| formula | symmetry | system | functional | work function [eV] |
|---|---|---|---|---|
| (001) LuCuAs2 surface | No. 129 | terminated by half a layer of As, with Lu beneath | r2SCAN | 5.08 |